r2SCAN+D3(BJ)-ATM predicts that a two-dimensional (2D) nanosheet of Mo3VSe7Te in Cm (2 layers) has a cleavage energy of 0.36 J/m². HSE06+D3 predicts that a two-dimensional (2D) nanosheet of YFBr2 in P63/mmc (3 layers) has a cleavage energy of 0.16 J/m². r2SCAN+D3(BJ) predicts that a two-dimensional (2D) nanosheet of TaPtTe5 in Cmcm (1 layer) has a cleavage energy of 0.40 J/m². rVV10 gives a two-dimensional (2D) nanosheet of Ta2WS5Se in Cm (1 layer) a cleavage energy of 0.47 J/m².